First-principles data

We ran r2SCAN meta-GGA on lead(II) metavanadate (P-31m, no. 162) and found that its density is 5.91 g/cm³, its energy above the lowest-energy combination of other phases is 67 meV atom⁻¹ and its atomisation energy per atom is 5.48 eV per atom. Measurements on PbV2O6 (Pnma) find a density of 5.88 g/cm³.